Calculated properties

DFT-PBE run on monoclinic Fe1 O6 Zn5 [Cm, monoclinic] finished: cell volume V = 297.9 Å³, number of formula units Z = 2
DFT-HSE06 run on tetragonal Ca1 Cu1 Pt1 Si2 [I-4m2, tetragonal] finished: cell volume V (Z = 2) = 168.6 Å³
DFT-r2SCAN run on SrAl2NbO6 [I-42m] finished: cell volume V (20 atoms) = 199.8 Å³
RPBE run on cubic Fe2 Ni1 [Fm-3m, cubic] finished: cell volume V = 169.4 Å³, number of formula units Z = 4
DFT-PBEsol run on orthorhombic Si1 Ta1 Zr1 [Pnma, orthorhombic] finished: cell volume V (Z = 4) = 210.5 Å³
r²SCAN+rVV10 run on hexagonal Ca1 Co1 O1 Se1 [P63mc, hexagonal] finished: cell volume V = 142.8 Å³, number of atoms in the cell = 8, volume per atom = 17.85 Å³
MS2 run on rhombohedral Bi1 Ga1 Te2 [R-3m, rhombohedral] finished: cell volume V (hexagonal axes) = 351.2 Å³, number of atoms in the cell = 12
DFT-r2SCAN run on monoclinic Ga1 In1 N4 Sc2 [P2/m, monoclinic] finished: cell volume V = 90.38 Å³, number of formula units Z = 1